Compound  Symmetry  Theory  Volume [Å^3/atom]
CoIr2MgC  P4/mmm  MS-B86bl  13